Compound, Space group, Functional, Result
Sc5Au4In, "P4/mmm, #123", DFT-r2SCAN, unit cell volume 200.0 Å³; number of formula units Z 1
NiCo, Fddd, DFT-r2SCAN, cell volume (Z = 8) 169.9 Å³
Mg2Zn3SeS4, I-4m2, DFT-r2SCAN, cell volume V 428.0 Å³; number of formula units Z 2
CsLa3O5, "R3m, #160", DFT-r2SCAN, "unit-cell volume (hexagonal axes, Z = 3) 512.5 Å³"
NaBiSnS4, "P2/c, #13", DFT-r2SCAN, volume of the conventional unit cell (Z = 2) 355.6 Å³
SrPbCr2O8, I-4m2, DFT-HSE06, unit cell volume (Z = 2) 376.6 Å³
NaAgSeTe2, "C2/c, #15", DFT-HSE06, volume of the conventional unit cell 618.3 Å³; number of formula units Z 4
Ti4C3As, "P6_3/mmc, #194", DFT-r2SCAN, unit cell volume 186.6 Å³; number of formula units Z 2
SnTe (stannous telluride), "Cmcm, #63", r2SCAN+rVV10, unit cell volume (Z = 4) 253.4 Å³
Cs4SnO4, "C2/c, #15", DFT-PBE, cell volume V 988.6 Å³; number of atoms in the cell 36; volume per atom 27.46 Å³
Ba2YO3, P-3m1, r2SCAN+rVV10, volume of the unit cell (6 atoms) 107.0 Å³; volume per atom 17.83 Å³
TiNbC2, "R3m, #160", HSE12s+SOC, "cell volume (hexagonal axes, 12 atoms) 128.6 Å³"
FeNiSi, "Pnma, #62", DFT-r2SCAN, unit cell volume (12 atoms) 133.3 Å³; volume per atom 11.11 Å³
LaSb2, Cmce, r2SCAN+rVV10, cell volume V 736.3 Å³; number of formula units Z 8
Zr2PtSi2, Immm, DFT-PBEsol, unit-cell volume (10 atoms) 166.1 Å³; volume per atom 16.61 Å³
CsRbV2N4, F-43m, DFT-HSE06, unit cell volume 560.1 Å³; number of formula units Z 4
HgCd7Te8, F-43m, r2SCAN+rVV10, cell volume V 2216 Å³; number of atoms in the cell 64; volume per atom 34.62 Å³
fcc copper, -, DFT (LDA), cell volume V (4 atoms) 43.57 Å³
Ni2Si5P7, "C2, #5", DFT-r2SCAN, unit cell volume 484.4 Å³; number of atoms in the cell 28; volume per atom 17.30 Å³
AuRhS2, "R-3m, #166", CAM-B3LYP, "volume of the conventional unit cell (hexagonal axes, 12 atoms) 230.9 Å³; volume per atom 19.24 Å³"
TiSSe, P3m1, rVV10, conventional cell volume (Z = 3) 189.1 Å³
LaScCO, "R3m, #160", DFT-PBEsol, "cell volume V (hexagonal axes, Z = 3) 179.6 Å³"
GaCr2Ti2S8, "Imm2, #44", DFT-r2SCAN, conventional cell volume 490.9 Å³; number of formula units Z 2; volume per atom 18.88 Å³
LiLa3Ir8, "R3m, #160", DFT-r2SCAN, conventional cell volume (hexagonal axes) 663.1 Å³; number of atoms in the cell 36; volume per atom 18.42 Å³